With r2SCAN meta-GGA, we obtain for CrTi3Te6 (#12) a shear modulus of elasticity of 25 GPa and an elastic modulus of 62 GPa.
Calculations on Sc2ZrFeCu2Al3 (#38) with r2SCAN meta-GGA yield an incompressibility of 107 GPa.
With evGW0@PBEsol, we obtain for Pb5S3Se2 (#71) a computed Eg (direct) of 0.455 eV.
With r2SCAN meta-GGA, we obtain for Zr2Ti2In (#139) an incompressibility of 102 GPa.
With r2SCAN with HSE06 band edges, we obtain for Ru on 3C-SiC(001) (remark: this method failed its lab check) an electron barrier height of 0.59 eV and a hole barrier height of 1.63 eV.
Calculations on orthorhombic PbZrO3(001)/cubic Ge(110) with r2SCAN+rVV10 with HSE06 band edges yield a barrier height for holes going from PbZrO3 to Ge of -2.53 eV and a barrier height for electrons going from Ge to PbZrO3 of 0.33 eV.
Calculations on SrCF (#12) with SevenNet-0+D3(BJ) (machine-learned potential) yield a frequency of the lowest Γ-point optical mode (negative values denote imaginary frequencies) of 60.13 cm⁻¹.
With r2SCAN shifted to the HSE06 gap, we obtain for NaCaPaO4 (#74) a refractive index along the a axis at 589 nm of 1.71, a refractive index n along [010] at λ = 589 nm of 1.83 and a refractive index at 589 nm for light polarized along c of 1.83.